First-principles data

Co2OF3 (C2/m) by hybrid DFT (HSE06) => largest magnitude of the magnetisation integrated over one Co-centred atomic sphere 2.99 μ_B, largest magnitude of the magnetisation integrated over one O-centred atomic sphere 0.34 μ_B
TiF3 (C2/c) by r2SCAN+U => ΔEf -3.7 eV per atom [expt.: TiF3 (R-3c): formation enthalpy = -343.1 kcal/mol (298 K)]